First-principles data

Calculations on Bi1 Hf1 Zr1 [I4/mmm, No. 139] with PBEsol yield a computed band gap of 0.00 eV. Calculations on C8H5MnO3 [P21/c, No. 14] with r2SCAN+rVV10 yield a mean electron mass of 9.30 electron masses. With the study of a defect (r2SCAN+rVV10, against HSE06's band edges), we obtain for a Hf substitutional on As in As16 S17 [P1, No. 1] a defect's formation energy in mid-gap, under the growth that favours it of 2.12 eV. Calculations on Ba2 S4 Sn1 [P21/m, No. 11] with r2SCAN+rVV10 yield an electron density of states mass of 0.58 m_e, an effective density of conduction states at 300 K of 1.1e+19 per cm³, a distance to the next conduction band of 0.43 eV, a hole mass of 0.73 m_e, a hole density of states mass of 1.8 m_e and an effective density of valence states at 300 K of 5.8e+19 per cm³.